Cs<sub>3</sub>Bi<sub>7</sub>Se<sub>12</sub> (space group Cm) / r2SCAN+rVV10 / valence-band separation E<sub>v1</sub> − E<sub>v2</sub> 0.42 eV